Calculated properties

With r2SCAN+U, we obtain for FrFe(CO3)2 in R-3 an E_above_hull of 0.0 meV per atom, a volumetric mass density of 4.57 g cm⁻³ and a formation energy per atom including spin-orbit coupling of -1.716 eV/atom.
With r2SCAN, we obtain for rhombohedral silver cadmium plutonium oxide AgCd₂PuO₆ in R3 an E_above_hull of 56 meV per atom, a cohesive energy of the solid of 4.09 eV/atom, a volumetric mass density of 7.99 g cm⁻³ and a formation energy per atom including spin-orbit coupling of -1.620 eV/atom.
Calculations on Rb3DyCl6 in P21/c with r2SCAN+rVV10 (remark: 4f levels left out) yield an E_above_hull of 20 meV per atom and a volumetric mass density of 3.18 g cm⁻³.
Calculations on Rb3CePu2O9 in Cm with r2SCAN yield an E_above_hull of 51 meV per atom, a cohesive energy of the solid of 5.32 eV/atom, a volumetric mass density of 6.87 g cm⁻³ and a formation energy per atom including spin-orbit coupling of -2.827 eV/atom.